Calculated properties

Calculations on LaTaO4 [Cmc21] with phonons at Γ and the response to a field (r²SCAN) yield an ε$_{static}$ as supplied to AMSET of 48.6 and an effective polar-optical-phonon (POP) energy of 66 meV.
With phonons at Γ and the response to a field (r²SCAN), we obtain for HgCd2ZnSb4 [Pc] an ε$_{static}$ as supplied to AMSET of 36.5 and an effective polar-optical-phonon (POP) energy of 8 meV.